Fe3ZnSb8 (space group P2/m) / DFT-r2SCAN / resistivity–mean free path product along the worst axis 67.9 ×10⁻¹⁶ Ω m² / current spin polarization 16 %
CuPt-type PtAg, (01-12) facet / DFT-r2SCAN / surface energy per unit area 1.30 J/m²
Zr2PtGa8 (space group P4/mmm) / DFT-r2SCAN (remark: metallic, and in good metals electrons carry most of the heat) / K/μ 2.62 / speed of sound (longitudinal) 4.51 km/s / vt 2.27 km/s / mean sound velocity vm 2.54 km/s / θ_Debye 293 K / glass limit of κ_lat 0.75 W m-1 K-1
amorphous SiO2-Al2O3-GeO2 (molar ratio 62.8:16.3:20.9) / r2SCAN+rVV10 (remark: a learned potential made the glass) / specific heat capacity in the harmonic approximation at 500 K 0.877 J/(g K) / specific heat capacity in the harmonic approximation at 600 K 0.929 J/(g K)